DFT results

HSE run on Ag2SeS3 (Cc, no. 9) finished: unit cell volume = 557.5 Å³, number of formula units Z = 4, volume per atom = 23.23 Å³
GGA-PBE run on NiAl5 (P4/mmm, no. 123) finished: cell volume = 90.09 Å³, number of atoms in the cell = 6
PET-OMat-S (machine-learned potential) run on Ca2LaSi6 (P6/mmm, no. 191) finished: unit cell volume (9 atoms) = 189.9 Å³
GGA-PBE run on TiNbCo6 (P6_3/mmc, no. 194) finished: unit cell volume = 191.7 Å³, number of atoms in the cell = 16, volume per atom = 11.98 Å³
vdW-DF-cx run on RhTe (R-3m, no. 166) finished: cell volume V (hexagonal axes) = 262.6 Å³, number of atoms in the cell = 12, volume per atom = 21.88 Å³
rigid-ion Morse (force field) run on Sc2O3 (Pna21) finished: unit cell volume = 502.1 Å³, number of formula units Z = 8
r2SCAN+rVV10 run on orthorhombic OsB2 (Pmmn) finished: unit cell volume = 54.60 Å³, number of formula units Z = 2
r²SCAN run on Li2Cu3Al (P-62m, no. 189) finished: unit-cell volume = 75.12 Å³, number of formula units Z = 1, volume per atom = 12.52 Å³
r2SCAN+U run on Mg3IrW4O16 (P2/c, no. 13) finished: volume of the conventional unit cell = 525.1 Å³, number of atoms in the cell = 48
r²SCAN run on Sc4Co3Pt (Pmmm) finished: cell volume (Z = 1) = 129.3 Å³
GAM run on Ba2Ag4Sn3P (P-4m2, no. 115) finished: cell volume V = 283.9 Å³, number of formula units Z = 1, volume per atom = 28.39 Å³
GGA-PBEsol run on V2Ni (P-3m1, no. 164) finished: conventional cell volume (Z = 2) = 72.23 Å³, volume per atom = 12.04 Å³